Calculated properties

YGeO3 (space group Pnma) / r²SCAN / magnetic moment per formula unit: 0.00 μB
InGeSiSb (space group Cc) / r²SCAN / magnetic moment per formula unit: 0.00 μB
Mo3ZnO7 (space group R3) / r²SCAN / magnetic moment per formula unit: 0.00 μB
PdCo3C (space group Pm-3m) / r²SCAN (remark: another spin order may be lower) / magnetic moment per formula unit: 5.61 μB
NaSr3Be3B3O9F4 (space group R3m) / r²SCAN / magnetic moment per formula unit: 0.00 μB
Al2AsP (space group P-4m2) / HSE06 / magnetic moment per formula unit: 0.00 μB
OsMn6Ge (space group Fm-3m) / r²SCAN (remark: the magnetic order is undecided) / magnetic moment per formula unit: 6.13 μB
Co3Ir (space group Pm-3m) / PW91 / magnetic moment per formula unit: 4.12 μB
Ba2K2SCl4 (space group Cmc2_1) / r²SCAN / magnetic moment per formula unit: 0.00 μB
CuNiCo2 (space group P2_1/m) / HSE06 (remark: doubtful: the run may have ended in a false, metastable or unconverged electronic or spin state; another spin order may be lower) / magnetic moment per formula unit: 4.67 μB
Al6Ru2AgCo6 (space group Fmmm) / PBEsol (remark: another spin order may be lower) / magnetic moment per formula unit: 7.30 μB
CoRb3Cl5 (space group P222_1) / r2SCAN+U+rVV10 / magnetic moment per formula unit: 0.00 μB
LuScO3 (lutetium scandium oxide) (space group P6_3cm) / r²SCAN / magnetic moment per formula unit: 0.00 μB
IrLaO3 (space group Pnma) / r²SCAN / magnetic moment per formula unit: 0.00 μB
Be36C36AsN71 (space group Fmm2) / r²SCAN / magnetic moment per formula unit: 0.00 μB
FePtPdTe6 (space group P312) / r²SCAN (remark: another spin order may be lower) / magnetic moment per formula unit: 0.75 μB
VOH3 (space group Aem2) / HSE06+D3(BJ) (remark: another spin order may be lower) / magnetic moment per formula unit: 2.0 μB
CdRhSb (space group F-43m) / PBEsol / magnetic moment per formula unit: 0.00 μB
CeYPt4 (space group F-43m) / r²SCAN (remark: the magnetic order is undecided) / magnetic moment per formula unit: 0.98 μB
AlZnAgO3 (space group P3) / r²SCAN / magnetic moment per formula unit: 0.00 μB
Y5Si2Sb2 (space group Cmce) / r²SCAN / magnetic moment per formula unit: 0.00 μB
TaO2Cl2 (space group C2/c) / r2SCAN+rVV10 / magnetic moment per formula unit: 0.00 μB
FeCa2O3Br (space group P4/nmm) / r2SCAN+rVV10 (remark: not the ground state) / magnetic moment per formula unit: 4.72 μB
CoLa2LiO6 (space group I4/m) / r²SCAN (remark: the magnetic order is undecided) / magnetic moment per formula unit: 2.0 μB